Pd5Pt2Al (space group Pbam) by r²SCAN → electric field gradient Vzz at Al -0.48 ×10²¹ V/m², asymmetry parameter η of the Al EFG tensor 0.99, size of the Al NMR quadrupolar coupling CQ 1.70 MHz, highest NQR transition frequency for Al 0.450 MHz
PbHBrF2 (space group P21/m) by r²SCAN → electric field gradient Vzz at Br -7.68 ×10²¹ V/m², asymmetry parameter η of the Br EFG tensor 0.72, size of the Br NMR quadrupolar coupling CQ 57.3 MHz, highest NQR transition frequency for Br 31.1 MHz
copper chromium tin sulfide Cu3Cr8SnS16 (space group R3m) by r²SCAN → electric field gradient Vzz at Sn -0.88 ×10²¹ V/m², asymmetry parameter η of the Sn EFG tensor 0.00
lanthanum nickel oxide La2Ni2O5 (space group C2/c) by r2SCAN+U → electric field gradient Vzz at La 19.4 ×10²¹ V/m², asymmetry parameter η of the La EFG tensor 0.12, size of the La NMR quadrupolar coupling CQ 96.6 MHz, highest NQR transition frequency for La 20.7 MHz
intermetallic RhCuAuZn (space group Pmmm) by r²SCAN → electric field gradient Vzz at Rh -3.06 ×10²¹ V/m², asymmetry parameter η of the Rh EFG tensor 0.57, electric field gradient Vzz at Cu 2.32 ×10²¹ V/m², asymmetry parameter η of the Cu EFG tensor 0.33, size of the Cu NMR quadrupolar coupling CQ 12.4 MHz, highest NQR transition frequency for Cu 6.30 MHz
intermetallic V5Zn (space group Cmmm) by r²SCAN → electric field gradient Vzz at Zn 2.74 ×10²¹ V/m², asymmetry parameter η of the Zn EFG tensor 0.82, size of the Zn NMR quadrupolar coupling CQ 8.08 MHz, highest NQR transition frequency for Zn 2.20 MHz
terbium bromide TbBr (space group R-3m) by r2SCAN+rVV10 → electric field gradient Vzz at Br 2.57 ×10²¹ V/m², asymmetry parameter η of the Br EFG tensor 0.00, size of the Br NMR quadrupolar coupling CQ 19.2 MHz, highest NQR transition frequency for Br 9.61 MHz
scandium niobium silicide ScNbSi2 (space group P2/c) by r²SCAN → electric field gradient Vzz at Sc 1.17 ×10²¹ V/m², asymmetry parameter η of the Sc EFG tensor 0.62, size of the Sc NMR quadrupolar coupling CQ 6.21 MHz, highest NQR transition frequency for Sc 1.28 MHz, electric field gradient Vzz at Nb -2.23 ×10²¹ V/m², asymmetry parameter η of the Nb EFG tensor 0.31
SrIr2SiAs (space group I4mm) by r²SCAN → electric field gradient Vzz at As 3.45 ×10²¹ V/m², asymmetry parameter η of the As EFG tensor 0.00, size of the As NMR quadrupolar coupling CQ 26.0 MHz, highest NQR transition frequency for As 13.0 MHz
manganese chromium niobium oxide MnCrNbO6 (space group P42nm) by r2SCAN+U → electric field gradient Vzz at Mn -0.68 ×10²¹ V/m², asymmetry parameter η of the Mn EFG tensor 0.04, size of the Mn NMR quadrupolar coupling CQ 5.45 MHz, highest NQR transition frequency for Mn 1.63 MHz, electric field gradient Vzz at Cr 0.77 ×10²¹ V/m², asymmetry parameter η of the Cr EFG tensor 0.03
Y5AlS4 (space group I4/m) by r²SCAN → electric field gradient Vzz at Al 0.66 ×10²¹ V/m², asymmetry parameter η of the Al EFG tensor 0.00, size of the Al NMR quadrupolar coupling CQ 2.34 MHz, highest NQR transition frequency for Al 0.703 MHz, electric field gradient Vzz at S -0.79 ×10²¹ V/m², asymmetry parameter η of the S EFG tensor 0.82
calcium nickel boride CaNi2B (space group P6222) by r²SCAN → electric field gradient Vzz at Ca -1.43 ×10²¹ V/m², asymmetry parameter η of the Ca EFG tensor 0.14, size of the Ca NMR quadrupolar coupling CQ 1.41 MHz, highest NQR transition frequency for Ca 0.302 MHz, electric field gradient Vzz at Ni -3.09 ×10²¹ V/m², asymmetry parameter η of the Ni EFG tensor 0.15
C5H12N2S (space group C2/c) by r2SCAN+rVV10 → electric field gradient Vzz at N -9.89 ×10²¹ V/m², asymmetry parameter η of the N EFG tensor 0.07, size of the N NMR quadrupolar coupling CQ 4.89 MHz, highest NQR transition frequency for N 3.75 MHz, electric field gradient Vzz at S 20.1 ×10²¹ V/m², asymmetry parameter η of the S EFG tensor 0.82
Cd(C2H6OS)2(SCN)2 (space group P-1) by r2SCAN+rVV10 → electric field gradient Vzz at N -3.51 ×10²¹ V/m², asymmetry parameter η of the N EFG tensor 0.25, size of the N NMR quadrupolar coupling CQ 1.74 MHz, highest NQR transition frequency for N 1.41 MHz, electric field gradient Vzz at Cd -6.73 ×10²¹ V/m², asymmetry parameter η of the Cd EFG tensor 0.54
Cs2BeGeSe4 (space group Fddd) by r2SCAN+rVV10 → electric field gradient Vzz at Cs 6.30 ×10²¹ V/m², asymmetry parameter η of the Cs EFG tensor 0.10, size of the Cs NMR quadrupolar coupling CQ 0.522 MHz, highest NQR transition frequency for Cs 0.112 MHz, electric field gradient Vzz at Be 0.023 ×10²¹ V/m², asymmetry parameter η of the Be EFG tensor 0.22
intermetallic TaNbAu (space group P21/m) by r²SCAN → electric field gradient Vzz at Ta 13.8 ×10²¹ V/m², asymmetry parameter η of the Ta EFG tensor 0.30, size of the Ta NMR quadrupolar coupling CQ 1056 MHz, highest NQR transition frequency for Ta 224 MHz, electric field gradient Vzz at Nb -3.99 ×10²¹ V/m²
Gd2Au2Sn (space group P4/mbm) by r²SCAN → electric field gradient Vzz at Gd -9.49 ×10²¹ V/m², asymmetry parameter η of the Gd EFG tensor 0.99, size of the Gd NMR quadrupolar coupling CQ 292 MHz, highest NQR transition frequency for Gd 168 MHz, electric field gradient Vzz at Sn 2.69 ×10²¹ V/m², asymmetry parameter η of the Sn EFG tensor 0.00
Na2CuZnF8 (space group Cmmm) by r²SCAN → electric field gradient Vzz at Na -0.84 ×10²¹ V/m², asymmetry parameter η of the Na EFG tensor 0.18, size of the Na NMR quadrupolar coupling CQ 2.12 MHz, highest NQR transition frequency for Na 1.07 MHz, electric field gradient Vzz at Cu -0.98 ×10²¹ V/m², asymmetry parameter η of the Cu EFG tensor 0.91
Sc6P5Cl (space group C2/m) by r²SCAN → electric field gradient Vzz at Cl -0.35 ×10²¹ V/m², asymmetry parameter η of the Cl EFG tensor 0.60, size of the Cl NMR quadrupolar coupling CQ 0.692 MHz, highest NQR transition frequency for Cl 0.366 MHz
yttrium magnesium telluride Y6MgTe8 (space group Fm-3m) by r2SCAN+rVV10 → electric field gradient Vzz at Y 0.45 ×10²¹ V/m², asymmetry parameter η of the Y EFG tensor 0.32, electric field gradient Vzz at Mg 0.00 ×10²¹ V/m²
Sc6InAl3 (space group P21/m) by r²SCAN → electric field gradient Vzz at In -1.80 ×10²¹ V/m², asymmetry parameter η of the In EFG tensor 0.19, size of the In NMR quadrupolar coupling CQ 33.7 MHz, highest NQR transition frequency for In 5.60 MHz
lanthanum yttrium cobalt boride LaYCo4B4 (space group P4/mmm) by r²SCAN → electric field gradient Vzz at Co 1.62 ×10²¹ V/m², asymmetry parameter η of the Co EFG tensor 0.08, size of the Co NMR quadrupolar coupling CQ 16.5 MHz, highest NQR transition frequency for Co 3.53 MHz
intermetallic Ca2PaRh2 (space group C2/c) by r²SCAN → electric field gradient Vzz at Ca -3.02 ×10²¹ V/m², asymmetry parameter η of the Ca EFG tensor 0.53, size of the Ca NMR quadrupolar coupling CQ 2.98 MHz, highest NQR transition frequency for Ca 0.620 MHz, electric field gradient Vzz at Rh 10.2 ×10²¹ V/m², asymmetry parameter η of the Rh EFG tensor 0.83
Ni3Cu (space group C2/m) by r²SCAN → electric field gradient Vzz at Cu -0.58 ×10²¹ V/m², asymmetry parameter η of the Cu EFG tensor 0.69, size of the Cu NMR quadrupolar coupling CQ 3.09 MHz, highest NQR transition frequency for Cu 1.66 MHz